{"compound": "Ba2SrSnO", "space_group": "Imma", "method": "r2SCAN+rVV10", "modulus of rigidity (G) [GPa]": 29.7, "Young's modulus of elasticity [GPa]": 72.9, "ν": 0.23, "mass density [g cm⁻³]": 5.41, "bulk modulus under hydrostatic loading [GPa]": 44.3, "elastic anisotropy index Aᵁ": 0.25}
{"compound": "Ti4RhZn", "space_group": "P4/mmm", "method": "r²SCAN", "bulk modulus [GPa]": 144}